First-principles data

Formula, Symmetry, Functional, Calculated lowest direct G₀W₀ quasiparticle gap including SOC [eV], Smallest vertical gap minus band gap by single-shot GW including spin-orbit effects [eV]
cubic TlAlO2, Fd-3m, G0W0@r2SCAN (with r2SCAN's spin-orbit coupling added), 3.30, 0.00
BaCaNH, P63mc, G0W0@r2SCAN (with r2SCAN's spin-orbit coupling added), 3.01, 0.00
rhombohedral Ca3WO6, R3, G0W0@r2SCAN (with r2SCAN's spin-orbit coupling added), 5.64, 0.07
vacancy-ordered double perovskite Cs2TeI6, -, G0W0@r2SCAN (with r2SCAN's spin-orbit coupling added), 2.48, 0.46
monoclinic Sn2SiSe4, Pc, G0W0@r2SCAN (with r2SCAN's spin-orbit coupling added), 2.07, 0.13
tetragonal Ac2O2Te, I4/mmm, G0W0@r2SCAN (with r2SCAN's spin-orbit coupling added), 3.35, 0.09
monoclinic Mg(ClO4)2·4H2O, C2/m, G0W0@r2SCAN, 9.83, 0.05
CaHg2O2, R-3m, G0W0@r2SCAN (with r2SCAN's spin-orbit coupling added), 2.69, 0.43
RbSiH3, P21/m, G0W0@r2SCAN (with r2SCAN's spin-orbit coupling added), 4.13, 0.28
orthorhombic CaBiO2Br, Cmcm, G0W0@r2SCAN (with r2SCAN's spin-orbit coupling added), 4.93, 0.12
c-BN, -, "G0W0@r2SCAN (without spin-orbit coupling, for such light atoms)", 11.57, 4.97
AgScS2, Fd-3m, G0W0@r2SCAN (with r2SCAN's spin-orbit coupling added), 2.96, 0.29
tetragonal RbCaSb, P4/nmm, G0W0@r2SCAN (with r2SCAN's spin-orbit coupling added), 2.70, 0.05
trigonal Ca2SBr2, P-3m1, G0W0@r2SCAN (with r2SCAN's spin-orbit coupling added), 6.55, 0.58
orthorhombic BaNH, Pnma, G0W0@r2SCAN (with r2SCAN's spin-orbit coupling added), 2.93, 0.00
monoclinic Zn(NH3)CN2, P2_1/c, G0W0@r2SCAN (with r2SCAN's spin-orbit coupling added), 5.69, 0.13
orthorhombic TeSeO4, Cmc2_1, G0W0@r2SCAN (with r2SCAN's spin-orbit coupling added), 5.07, 0.40
orthorhombic CsSnI2Cl, Pnma, G0W0@r2SCAN (with r2SCAN's spin-orbit coupling added), 1.25, 0.00
monoclinic CsGaSbBr7, P2_1/m, G0W0@r2SCAN (with r2SCAN's spin-orbit coupling added), 4.63, 0.19
orthorhombic MoTeO5, Ima2, G0W0@r2SCAN (with r2SCAN's spin-orbit coupling added), 4.19, 0.00
Pb2VO2(SeO3)2Cl, P21, G0W0@r2SCAN (with r2SCAN's spin-orbit coupling added), 3.33, 0.06
rhombohedral Na4SrP2, R-3m, G0W0@r2SCAN (with r2SCAN's spin-orbit coupling added), 1.99, 0.00
β-PbTeO3, -, G0W0@r2SCAN (with r2SCAN's spin-orbit coupling added), 4.28, 0.24
rhombohedral CaPb2TeO6, R-3, G0W0@r2SCAN (with r2SCAN's spin-orbit coupling added), 4.54, 0.00